C19H15NO2 (#2) by HSE06 → calculated band gap Eg 2.70 eV
Ba2OsBiO6 (#148), +1.5% uniaxial strain along [1-100], other dimensions held by B3LYP (remark: not the ground state) → max. atomic spin moment ms 1.692 Bohr magnetons, total energy per atom referenced to zero strain 2.066 meV per atom, applied uniaxial stress (σ > 0 for tension) 2.814 GPa